Simulation summary

r2SCAN run on orthorhombic HfMnSi [Pnma] finished: distance to the convex hull = 0.0 meV per atom, cohesive energy = 5.48 eV/atom, electronic DOS g(EF) = 0.24 per eV per atom, Sommerfeld parameter γ from the bare DOS at EF = 1.71 mJ/(mol K²), crystal density = 9.26 g cm⁻³, E_form (SOC) = -0.725 eV/atom
r2SCAN run on TaNb2Co9 [R-3m] finished: distance to the convex hull = 35 meV per atom, cohesive energy = 5.32 eV/atom, electronic DOS g(EF) = 0.71 per eV per atom, Sommerfeld parameter γ from the bare DOS at EF = 19.9 mJ/(mol K²), crystal density = 10.46 g cm⁻³, E_form (SOC) = -0.044 eV/atom
r2SCAN run on orthorhombic Ni2GeP [Pbcm] finished: distance to the convex hull = 30 meV per atom, cohesive energy = 4.51 eV/atom, electronic DOS g(EF) = 0.48 per eV per atom, Sommerfeld parameter γ from the bare DOS at EF = 4.56 mJ/(mol K²), crystal density = 7.08 g cm⁻³
r2SCAN run on Nb2RhPd6 [C2/m] finished: distance to the convex hull = 54 meV per atom, cohesive energy = 5.15 eV/atom, electronic DOS g(EF) = 0.58 per eV per atom, Sommerfeld parameter γ from the bare DOS at EF = 12.42 mJ/(mol K²), crystal density = 11.24 g cm⁻³
r2SCAN run on monoclinic ScInSn [P2_1/c] finished: distance to the convex hull = 54 meV per atom, cohesive energy = 3.66 eV/atom, electronic DOS g(EF) = 0.37 per eV per atom, Sommerfeld parameter γ from the bare DOS at EF = 2.58 mJ/(mol K²), crystal density = 6.47 g cm⁻³, E_form (SOC) = -0.436 eV/atom
r2SCAN run on tetragonal MnRhCuAu [I-4m2] finished: distance to the convex hull = 34 meV per atom, cohesive energy = 4.20 eV/atom, electronic DOS g(EF) = 0.56 per eV per atom, Sommerfeld parameter γ from the bare DOS at EF = 5.32 mJ/(mol K²), crystal density = 12.17 g cm⁻³, E_form (SOC) = -0.220 eV/atom
r2SCAN run on tetragonal NbCuIn2 [P4/mmm] finished: distance to the convex hull = 73 meV per atom, cohesive energy = 3.81 eV/atom, electronic DOS g(EF) = 0.23 per eV per atom, Sommerfeld parameter γ from the bare DOS at EF = 2.16 mJ/(mol K²), crystal density = 8.91 g cm⁻³
r2SCAN run on tetragonal Hf3Mn2Ni [P4/mmm] finished: distance to the convex hull = 112 meV per atom, cohesive energy = 5.18 eV/atom, electronic DOS g(EF) = 0.49 per eV per atom, Sommerfeld parameter γ from the bare DOS at EF = 6.90 mJ/(mol K²), crystal density = 12.49 g cm⁻³, E_form (SOC) = -0.161 eV/atom
r2SCAN run on Rb2Mg5Tl3 [I4/mmm] finished: distance to the convex hull = 0.0 meV per atom, cohesive energy = 1.73 eV/atom, electronic DOS g(EF) = 0.51 per eV per atom, Sommerfeld parameter γ from the bare DOS at EF = 12.0 mJ/(mol K²), crystal density = 4.86 g cm⁻³, E_form (SOC) = -0.134 eV/atom
r2SCAN run on Ta4Cr2Al3C3 [C2/c] finished: distance to the convex hull = 111 meV per atom, cohesive energy = 6.44 eV/atom, electronic DOS g(EF) = 0.31 per eV per atom, Sommerfeld parameter γ from the bare DOS at EF = 8.9 mJ/(mol K²), crystal density = 9.68 g cm⁻³, E_form (SOC) = -0.408 eV/atom
r²SCAN+rVV10 run on tetragonal La3IrS2 [I4/mmm] finished: distance to the convex hull = 30 meV per atom, cohesive energy = 6.27 eV/atom, electronic DOS g(EF) = 0.60 per eV per atom, Sommerfeld parameter γ from the bare DOS at EF = 8.46 mJ/(mol K²), crystal density = 7.19 g cm⁻³, E_form (SOC) = -1.847 eV/atom
r2SCAN run on tetragonal Y2Rh3GaSi4 [P-4m2] finished: distance to the convex hull = 73 meV per atom, cohesive energy = 5.56 eV/atom, electronic DOS g(EF) = 0.40 per eV per atom, Sommerfeld parameter γ from the bare DOS at EF = 9.4 mJ/(mol K²), crystal density = 6.65 g cm⁻³
r2SCAN run on orthorhombic BaMg2Ga [Cmcm] finished: distance to the convex hull = 20 meV per atom, cohesive energy = 2.34 eV/atom, electronic DOS g(EF) = 0.58 per eV per atom, Sommerfeld parameter γ from the bare DOS at EF = 5.52 mJ/(mol K²), crystal density = 3.62 g cm⁻³
r2SCAN run on ZrTi2Nb [P4/mmm] finished: distance to the convex hull = 39 meV per atom, cohesive energy = 5.33 eV/atom, electronic DOS g(EF) = 0.97 per eV per atom, Sommerfeld parameter γ from the bare DOS at EF = 9.12 mJ/(mol K²), crystal density = 6.02 g cm⁻³
r2SCAN run on rhombohedral BaPt2Ga [R-3m] finished: distance to the convex hull = 57 meV per atom, cohesive energy = 4.91 eV/atom, electronic DOS g(EF) = 0.44 per eV per atom, Sommerfeld parameter γ from the bare DOS at EF = 4.12 mJ/(mol K²), crystal density = 10.46 g cm⁻³, E_form (SOC) = -0.811 eV/atom
r2SCAN run on orthorhombic La12MgCu5 [Immm] finished: distance to the convex hull = 37 meV per atom, cohesive energy = 3.87 eV/atom, electronic DOS g(EF) = 1.25 per eV per atom, Sommerfeld parameter γ from the bare DOS at EF = 52.9 mJ/(mol K²), crystal density = 6.09 g cm⁻³